DFT results

rVV10 gives La2SeF2Cl2 in R-3m a unit cell volume (hexagonal axes) of 480.3 Å³ and a number of formula units Z of 3.
DFT-r2SCAN predicts that In₂Mg₃O₅F₂ in I4/mmm has a unit cell volume (Z = 2) of 314.1 Å³.
DFT-r2SCAN gives SnMg₂Se₄ in Fd-3m a unit cell volume (56 atoms) of 1385 Å³.
r²SCAN+rVV10 gives V₃Se₄S₂ in P-6m2 a unit cell volume of 181.0 Å³, a number of formula units Z of 1 and a volume per atom of 20.11 Å³.
LAK gives SnY₆SiC₂ in Fm-3m a unit cell volume of 931.4 Å³ and a number of formula units Z of 4.
DFT-r2SCAN gives Ba4Bi2O9 in P21/c a unit cell volume (Z = 4) of 1043 Å³.
r²SCAN+U gives Magnéli phase V₄O₇ a unit cell volume (22 atoms) of 223.3 Å³.
GFN1-xTB (tight binding) predicts that SnSi3 in R3m has a unit cell volume (hexagonal axes, 12 atoms) of 289.4 Å³.
r²SCAN+rVV10 gives U₃BaK₄O₁₂ in R-3 a unit cell volume (hexagonal axes) of 1002 Å³, a number of atoms in the cell of 60 and a volume per atom of 16.70 Å³.
SevenNet-l3i5+D3(BJ) (machine-learned potential) predicts that AlGaCu₂O₄ in P2/m has a unit cell volume of 83.89 Å³ and a number of formula units Z of 1.
DFT (LDA) gives atokite (SnPd₃) a unit cell volume (4 atoms) of 61.22 Å³ and a volume per atom of 15.30 Å³.
DFT-HSE06 gives In2AlGaSbAs3 in Cm a unit cell volume of 433.1 Å³ and a number of atoms in the cell of 16.
DFT-r2SCAN predicts that In₈Au₅Cs₂ in R-3m has a unit cell volume (hexagonal axes) of 1342 Å³, a number of atoms in the cell of 45 and a volume per atom of 29.82 Å³.
DFT-r2SCAN gives NbHfO₄ in I4₁md a unit cell volume of 295.2 Å³ and a number of formula units Z of 4.
DFT-r2SCAN predicts that Be₃Mg₂S₄Se in Imm2 has a unit cell volume (Z = 2) of 360.9 Å³.
LAK predicts that Mg4AgPt3Sb4 in P-43m has a unit cell volume of 263.7 Å³, a number of atoms in the cell of 12 and a volume per atom of 21.98 Å³.
DFT-PBEsol gives In₂ZnLa₃ in P-3m1 a unit cell volume (12 atoms) of 339.7 Å³.
rev-vdW-DF2 predicts that TaSn₂VSe₈ in P2/m has a unit cell volume of 287.1 Å³ and a number of formula units Z of 1.
DFT (LDA) gives Sn₂AuCu₂Ag in I4mm a unit cell volume of 206.7 Å³, a number of atoms in the cell of 12 and a volume per atom of 17.22 Å³.
DFT-r2SCAN predicts that Ni₁₀DySi₂ in P4/nmm has a unit cell volume of 303.2 Å³ and a number of atoms in the cell of 26.
optPBE-vdW predicts that C₂₂F₁₄ in C2/m has a unit cell volume of 887.3 Å³ and a number of atoms in the cell of 72.
DFT-PBE gives bcc Ni a unit cell volume of 21.77 Å³ and a number of atoms in the cell of 2.
PET-MAD-S 1.6 (machine-learned potential) predicts that Au₂YSi₂ in I4/mmm has a unit cell volume (10 atoms) of 183.6 Å³ and a volume per atom of 18.36 Å³.
DFT-PBEsol gives PbInAg₆ in P4/mmm a unit cell volume of 147.7 Å³, a number of formula units Z of 1 and a volume per atom of 18.46 Å³.
DFT-r2SCAN predicts that Ir₅Ca in P6/mmm has a unit cell volume of 103.6 Å³, a number of formula units Z of 1 and a volume per atom of 17.27 Å³.
r²SCAN+rVV10 predicts that ZrCuI₆ in C2 has a unit cell volume of 614.4 Å³ and a number of atoms in the cell of 16.
DFT-r2SCAN gives CsKAu in C2/m a unit cell volume of 645.6 Å³ and a number of formula units Z of 4.
DFT-r2SCAN predicts that Al₆C₅ in P-3m1 has a unit cell volume of 123.4 Å³ and a number of atoms in the cell of 11.
PET-OMat-S (machine-learned potential) predicts that Ta₂Hf₂CN₃ in P4mm has a unit cell volume (Z = 1) of 90.91 Å³ and a volume per atom of 11.36 Å³.
CHGNet 0.3.0 (machine-learned potential) gives Pb2CuWO6 in Fm-3m a unit cell volume (Z = 4) of 528.5 Å³.
r²SCAN+rVV10 gives Lu2Mg2Ir in I4/mmm a unit cell volume (10 atoms) of 222.2 Å³ and a volume per atom of 22.22 Å³.
r²SCAN+D3(BJ) predicts that CdCa₂IBr₅ in Cm has a unit cell volume (18 atoms) of 587.7 Å³.